At the r2SCAN0 level, trinickel disulphide (space group #155) shows a cell volume V (hexagonal axes) of 232.3 Å³, a number of formula units Z of 3 and a volume per atom of 15.49 Å³.

At the DFT (PBEsol) level, SrV2Al9 (space group #191) shows a cell volume V (Z = 1) of 205.1 Å³ and a volume per atom of 17.09 Å³.

According to r2SCAN+rVV10, Lu2ZnSe4 (space group Fd-3m) has a cell volume V of 1416 Å³ and a number of atoms in the cell of 56.

According to r2SCAN meta-GGA, Sc6In2N (space group #225) has a cell volume V (36 atoms) of 729.5 Å³.

At the r2SCAN meta-GGA level, titanium(IV) carbide (space group #194) shows a cell volume V (Z = 8) of 162.4 Å³.

According to RPBE, CuAu-I GaAlAs2 has a cell volume V of 98.40 Å³ and a number of formula units Z of 1.

According to DFT (PBE), W3Ru2Si10 (space group #12) has a cell volume V (30 atoms) of 404.9 Å³.

According to r2SCAN+rVV10, Rh4PdCu4Zn7Ge2 (space group #123) has a cell volume V of 233.6 Å³, a number of formula units Z of 1 and a volume per atom of 12.98 Å³.